{"formula": "ZrRuCoGe", "sg": "F-43m, No. 216", "xc": "r2SCAN", "elastic constant C12 [GPa]": 159.8, "elastic constant C44 [GPa]": 74.34, "largest on-site spin moment [Bohr magnetons]": 1.166, "Poisson's ratio νH in the Hill approximation": 0.354, "longitudinal wave velocity of the polycrystalline aggregate [km s⁻¹]": 5.465, "transverse acoustic velocity vT in polycrystalline form [km s⁻¹]": 2.598}